Simulation summary

At the r²SCAN level, ScNiAl (space group Pnma) shows a width of the hyperbolic frequency range of 0.00 eV and a mean interband ε″ (800–2500 nm) of 40.

At the HSE level, GaNb3(PO4)6 (space group R3) shows a computed band gap of 4.59 eV.

At the r2SCAN with HSE06 band edges level, a sulfur vacancy (V(S)) in AgGaSiS4 (space group I-4) shows a no-phonon line energy for hole trapping by the defect in charge state -1 of 2.21 eV, a Franck–Condon relaxation energy on hole trapping by the -1 charge state of 0.36 eV, a mean phonon energy ħω for hole capture at q = -1 of 34 meV, a Huang–Rhys factor S (lower bound, hole capture, q = -1) of 10.5, a classical hole capture barrier (q = -1) of 2.34 eV and an emission peak energy for radiative hole capture in charge state -1 of 1.84 eV.

At the r2SCAN+U level, NdMnO3 (neodymium manganite) (space group Pnma) shows a slope of ω(P) for the highest-energy phonon of 3.5 cm-1/GPa, a Grüneisen parameter of the highest-frequency mode of 0.86 and a K0 of 147 GPa.

According to r²SCAN, SrIr2In2 (space group P2_1/m) has a D(EF) of 0.49 per eV per atom.

At the r2SCAN+rVV10 level, a SiO2(101) [P4_12_12]/monolayer MoS2 stack (remark: this method missed its lab check) shows a bulk static dielectric constant of the film material along the film normal of 4.01 and a bulk-crystal electronic permittivity of the film material in the film's out-of-plane direction of 2.25.

At the GGA-PBEsol level, Co2Zn2N (space group P4/mmm) shows a formation energy per atom of 0.05 eV/atom.

According to HSE06 + SOC, CB electrons in ordered Sr0.25Ca0.75Te (space group Cmmm) has a Seebeck coefficient α for a doping density of 1e+18/cm³ at 600 K of -569 μV/K, a Seebeck coefficient α for a doping density of 1e+19/cm³ at 600 K of -372 μV/K, a Seebeck coefficient α for a doping density of 1e+20/cm³ at 600 K of -184 μV/K and a Seebeck coefficient α for a doping density of 1e+21/cm³ at 600 K of -55 μV/K.

At the GGA-PBEsol level, Al5PtNi2 (space group I4/mmm) shows an electronic density of states near the Fermi level (within about 0.2 eV) of 0.259 states/eV per atom.

At the r2SCAN+rVV10 level, C12H10N2S6 (space group P-1) shows a mean atoms-in-molecules (AIM) charge on C of 0.05 e, a mean atoms-in-molecules (AIM) charge on H of 0.04 e, a mean atoms-in-molecules (AIM) charge on N of -1.21 e and a mean atoms-in-molecules (AIM) charge on S of 0.24 e.

At the LDA level, Pb3SnS4 (space group R-3m) shows an average volume per atom of 24.9 Å³ per atom.

At the r²SCAN level, IrO2F (space group Cc) (at 600 K) (remark: metallic, and in good metals electrons carry most of the heat; the lattice part leaves out scattering by electrons, so may be too high) shows a κL of 9.4 W/m·K, a κ_lat without phonon-isotope scattering of 9.4 W/m·K, a κ_lat (grain size 100 nm) of 6.8 W/m·K, a phononic thermal diffusivity of 2.8 mm²/s, a ρc_v of 3.32 MJ/(m³ K) and a heat-capacity-weighted anharmonic phonon linewidth as a percentage of frequency of 2.9.